Calculated properties

Crystal, Space group, Functional, Result
Sc6ZrAl, Cmmm, r²SCAN, avg. Bader charge (Sc) 0.84 e; avg. Bader charge (Zr) -2.34 e; avg. Bader charge (Al) -2.33 e
K2S, P63/mmc, r2SCAN+rVV10, avg. Bader charge (K) 0.77 e; avg. Bader charge (S) -1.54 e
Ba5Zr2N6, P-1, r²SCAN, avg. Bader charge (Ba) 1.34 e; avg. Bader charge (Zr) 2.11 e; avg. Bader charge (N) -1.82 e
Rb2NaHgCl5, Cmc2_1, r2SCAN+rVV10, avg. Bader charge (Rb) 0.86 e; avg. Bader charge (Na) 0.87 e; avg. Bader charge (Hg) 0.94 e; avg. Bader charge (Cl) -0.71 e
Rh8Sn, I4/mmm, r²SCAN, avg. Bader charge (Rh) -0.11 e; avg. Bader charge (Sn) 0.86 e
AgAuSe2, P2_1/c, r²SCAN, avg. Bader charge (Ag) 0.35 e; avg. Bader charge (Au) 0.16 e; avg. Bader charge (Se) -0.26 e
TlHgCoCl5, C2/c, r2SCAN+U+rVV10, avg. Bader charge (Tl) 0.78 e; avg. Bader charge (Hg) 0.97 e; avg. Bader charge (Co) 1.23 e; avg. Bader charge (Cl) -0.60 e
CuGe12Si16P3, P1, r²SCAN, avg. Bader charge (Cu) 0.04 e; avg. Bader charge (Ge) -0.14 e; avg. Bader charge (Si) 0.26 e; avg. Bader charge (P) -0.83 e
ScRuGa, P-62m, r²SCAN, avg. Bader charge (Sc) 1.53 e; avg. Bader charge (Ru) -1.40 e; avg. Bader charge (Ga) -0.13 e
Cs5Au4I, P4/mmm, r²SCAN, avg. Bader charge (Cs) 0.78 e; avg. Bader charge (Au) -0.78 e; avg. Bader charge (I) -0.80 e
Na2PtC2, P-3m1, r²SCAN, avg. Bader charge (Na) 0.85 e; avg. Bader charge (Pt) -0.40 e; avg. Bader charge (C) -0.64 e
La2Rh4CuSn3, P-4m2, r²SCAN, avg. Bader charge (La) 1.61 e; avg. Bader charge (Rh) -0.94 e; avg. Bader charge (Cu) -0.07 e; avg. Bader charge (Sn) 0.20 e
Ba(OH)Br, P6_3mc, r²SCAN, avg. Bader charge (Ba) 1.60 e; avg. Bader charge (O) -1.35 e; avg. Bader charge (H) 0.54 e; avg. Bader charge (Br) -0.80 e
V3GaN, Cmcm, r²SCAN, avg. Bader charge (V) 0.97 e; avg. Bader charge (Ga) -1.13 e; avg. Bader charge (N) -1.78 e
Ru2NbSi, P4/mmm, r²SCAN, avg. Bader charge (Ru) -0.89 e; avg. Bader charge (Nb) 1.07 e; avg. Bader charge (Si) 0.71 e
LaGdCu2O2S2, P4mm, r²SCAN, avg. Bader charge (La) 2.04 e; avg. Bader charge (Gd) 2.08 e; avg. Bader charge (Cu) 0.43 e; avg. Bader charge (O) -1.34 e; avg. Bader charge (S) -1.15 e
Y3Co2In, P4/mmm, r²SCAN, avg. Bader charge (Y) 1.44 e; avg. Bader charge (Co) -1.54 e; avg. Bader charge (In) -1.23 e
HfTiRuIr, F-43m, r²SCAN, avg. Bader charge (Hf) 1.67 e; avg. Bader charge (Ti) 1.50 e; avg. Bader charge (Ru) -1.17 e; avg. Bader charge (Ir) -1.99 e
ScAlCO, R-3m, r²SCAN, avg. Bader charge (Sc) 1.95 e; avg. Bader charge (Al) 2.40 e; avg. Bader charge (C) -2.81 e; avg. Bader charge (O) -1.54 e
Fr4NaCl5, R-3m, r2SCAN+rVV10, avg. Bader charge (Fr) 0.86 e; avg. Bader charge (Na) 0.90 e; avg. Bader charge (Cl) -0.87 e
NbCo4In, F-43m, r²SCAN, avg. Bader charge (Nb) 1.07 e; avg. Bader charge (Co) -0.32 e; avg. Bader charge (In) 0.22 e
Ca5Al9, R-3m, r²SCAN, avg. Bader charge (Ca) 1.28 e; avg. Bader charge (Al) -0.71 e
La2NiSi, Amm2, r²SCAN, avg. Bader charge (La) 1.15 e; avg. Bader charge (Ni) -1.11 e; avg. Bader charge (Si) -1.19 e
KBeScTe3, Cmcm, r2SCAN+rVV10, avg. Bader charge (K) 0.81 e; avg. Bader charge (Be) 1.53 e; avg. Bader charge (Sc) 1.71 e; avg. Bader charge (Te) -1.35 e